[PBE] MnCoPt3Ni3 [No. 115] (remark: another spin order may be lower): magnetic moment = 9.03 μB per formula unit
[r2SCAN] Y2Co2AlSn3 [No. 8]: net magnetic moment = 0.00 μB/formula unit